Na1 Sb1 Te2 in #166 by r²SCAN => conventional cell volume (hexagonal axes) 380.9 Å³, number of atoms in the cell 12
Ge3 V1 in #223 by SevenNet-l3i5 (machine-learned potential) => conventional cell volume 132.0 Å³, number of atoms in the cell 8, volume per atom 16.50 Å³
Ca1 I6 Sr2 in #189 by LDA => conventional cell volume (Z = 1) 301.7 Å³, volume per atom 33.53 Å³
Hf4 Na1 P7 U2 in #194 by r²SCAN => conventional cell volume 563.6 Å³, number of atoms in the cell 28
La1 Lu1 O3 in #12 by PBE => conventional cell volume 291.7 Å³, number of formula units Z 4
beta-CsSnI3 by PET-OMat-S (machine-learned potential) => conventional cell volume (Z = 2) 488.5 Å³
Ca2 La1 S3 in #164 by r²SCAN => conventional cell volume 143.4 Å³, number of atoms in the cell 6
Co2 H1 O6 Sn1 in #8 by PBE => conventional cell volume (Z = 2) 217.8 Å³
Ca1 I6 In1 Pb1 Tl1 in #146 by PBEsol => conventional cell volume (hexagonal axes) 1288 Å³, number of atoms in the cell 30
BaLa2Mg in P4mm by r²SCAN => conventional cell volume 161.2 Å³, number of formula units Z 1
Cd3 S1 Se1 Te1 in #44 by MACE-MPA-0 (machine-learned potential) => conventional cell volume 369.7 Å³, number of formula units Z 2
Zn5SeTe4 in Imm2 by PET-OMat-S (machine-learned potential) => conventional cell volume 566.3 Å³, number of atoms in the cell 20
Cd4 Se1 Te4 Zn1 in #119 by LDA => conventional cell volume 623.0 Å³, number of formula units Z 2
Al1 Bi2 Ga1 in #115 by PET-OMat-S+D3(BJ) (machine-learned potential) => conventional cell volume 129.4 Å³, number of formula units Z 1, volume per atom 32.34 Å³
K2CuMnBr6 in P21/c by r²SCAN+U+rVV10 => conventional cell volume 553.0 Å³, number of formula units Z 2
O12 Sm5 V2 in #12 by r²SCAN+U => conventional cell volume (Z = 2) 514.9 Å³
Ag2ClBr in R-3m by SevenNet-0 (machine-learned potential) => conventional cell volume (hexagonal axes) 284.6 Å³, number of atoms in the cell 12
skutterudite LaFe4As12 by r²SCAN => conventional cell volume (Z = 2) 573.2 Å³, volume per atom 16.86 Å³
SiGe in Pmma by GFN1-xTB (tight binding) => conventional cell volume (4 atoms) 92.41 Å³
RbF·H2O in #62 by HSE06 => conventional cell volume (20 atoms) 290.4 Å³, volume per atom 14.52 Å³
Au4 Cd1 in #87 by r²SCAN => conventional cell volume 179.4 Å³, number of atoms in the cell 10
Ca1 Sc1 Th2 in #123 by r²SCAN => conventional cell volume (4 atoms) 128.3 Å³, volume per atom 32.08 Å³
Te8 W5 in #12 by PET-MAD-S 1.6 (machine-learned potential) => conventional cell volume 623.9 Å³, number of atoms in the cell 26
ordered Hf0.25Zr0.75O2 in #111 by SevenNet-0+D3(BJ) (machine-learned potential) => conventional cell volume (12 atoms) 136.2 Å³
WMoGe2Si2 in Amm2 by PBE => conventional cell volume (12 atoms) 174.0 Å³, volume per atom 14.50 Å³
CsLaP4O12 in P21 by r²SCAN => conventional cell volume 593.3 Å³, number of formula units Z 2
Cu1 Rh1 S2 in #160 by r²SCAN => conventional cell volume (hexagonal axes) 193.9 Å³, number of formula units Z 3
Ba1 Cu2 K1 Sb2 in #99 by r²SCAN+rVV10 => conventional cell volume 162.1 Å³, number of atoms in the cell 6, volume per atom 27.02 Å³
C6H3I2NSe3 in P-1 by r²SCAN+D3(BJ) => conventional cell volume (30 atoms) 545.6 Å³, volume per atom 18.19 Å³
Mn1 Pd2 Pt1 in #123 by MS-B86bl => conventional cell volume 58.55 Å³, number of atoms in the cell 4
Al1 La1 S5 Si1 in #14 by r²SCAN+rVV10 => conventional cell volume 750.1 Å³, number of formula units Z 4, volume per atom 23.44 Å³
Al1 In2 Ir4 Sn3 in #10 by PBEsol => conventional cell volume (Z = 1) 185.8 Å³, volume per atom 18.58 Å³